With r2SCAN+rVV10, we obtain for AlV₂Se₄ (P2₁/m) a magnetic moment of 0.00 μB/formula unit.
With PBE+U, we obtain for SrLa2Co2O7 (Cm) (remark: another spin order may be lower) a magnetic moment of 6.0 μB/formula unit.
Calculations on FeBe (P4/mmm) with DFT (PBE) yield a net magnetic moment of 1.69 μB/formula unit.
With OFR2, we obtain for Fe₅Co₃B₈ (Cm) (remark: another spin order may be lower) a net moment per formula unit of 5.58 μB.
Calculations on ScGaO₂(OH)₂ (Pm) with r2SCAN+rVV10 yield a total magnetic moment per formula unit of 0.00 μB.
With LDA (VWN), we obtain for Co₆ZnGaSn₄ (P6/mmm) (remark: another spin order may be lower) a total magnetic moment of 2.99 μB per formula unit.
With DFT (r2SCAN), we obtain for Sc₂Hf₃ZrC₃N₃ (P3m1) a net magnetic moment of 0.00 μB/formula unit.
Calculations on SrOsSi (P4/nmm) with DFT (r2SCAN) yield a total spin moment of 0.00 μB per formula unit.
With DFT (PBEsol), we obtain for CuCoO2 (P4/mmm) (remark: not the ground state) a total spin moment of 0.00 μB per formula unit.
Calculations on Ca₃BeV₁₂O₃₂ (P1) with hybrid DFT (HSE06) (remark: the magnetic order is undecided) yield a magnetic moment of 2.00 μB per formula unit.
Calculations on MnCoO₄ (Imma) with DFT-LDA (remark: another spin order may be lower) yield a total magnetic moment per formula unit of 3.90 μB.
Calculations on ErPdSi (Imm2) with DFT (PBE) (remark: 4f moments left out) yield a magnetic moment of 0.00 μB per formula unit.
Calculations on Ba₂Mn₂O₅ (P4/mmm) with DFT (r2SCAN) (remark: not the ground state) yield a total magnetic moment per formula unit of 8.00 μB.
Calculations on CaPd₂B₂C (I4/mmm) with DFT (r2SCAN) yield a total spin moment of 0.00 μB/formula unit.
Calculations on Ti₂AgAl (I4/mmm) with DFT (PBEsol) (remark: other calculations of this phase find no net moment) yield a net moment of 0.63 μB/formula unit.
Calculations on D03 Ni₃Sb with DFT (r2SCAN) yield a total magnetic moment per formula unit of 0.00 μB.
Calculations on BaSb₃ (C2/m) with r2SCAN+rVV10 yield a total spin moment of 0.00 μB/formula unit.
Calculations on Ti2TaB6 (R-3m) with DFT (PBE) yield a magnetic moment of 0.00 μB per formula unit.
Calculations on Li₂BaI₄ (I4̄2d) with DFT (r2SCAN) yield a net magnetic moment per formula unit of 0.00 μB.
Calculations on Fe2NiPdTe8 (C2/m) with GAM (remark: another spin order may be lower) yield a magnetic moment of 2.49 μB per formula unit.
Calculations on KBa2OsO6 (P21/c) with DFT (r2SCAN) (remark: the magnetic order is undecided) yield a total magnetic moment per formula unit of 1.0 μB.
With DFT-LDA, we obtain for NaNb₂S₄ (P2/m) a net magnetic moment of 0.00 μB/formula unit.
Calculations on pyrochlore Yb₂Ti₂O₇ with RPBE yield a net magnetic moment of 2.00 μB per formula unit.
Calculations on CdFeTeO₆ (P4₂nm) with r2SCAN+U yield a net moment of 0.00 μB/formula unit.